Computed values

[r2SCAN] Mo3Ga deposited on diamond(100): specific interfacial energy = 4.30 J/m²
[r2SCAN] Rh deposited on c-BN(110): specific interfacial energy = 3.83 J/m²
[r2SCAN] ScPt on GaN(10-10): specific interfacial energy = -0.27 J/m²
[r2SCAN] WIr3 on AlGaAs2(110): specific interfacial energy = 1.48 J/m²
[r2SCAN] Y5Si3 deposited on InP(100): specific interfacial energy = -1.11 J/m²
[r2SCAN] Ti5Si3 deposited on Si(111), with segregated Sc: specific interfacial energy = 0.60 J/m²
[r2SCAN] WSi2 deposited on Si(100), with segregated Ti: specific interfacial energy = 1.42 J/m²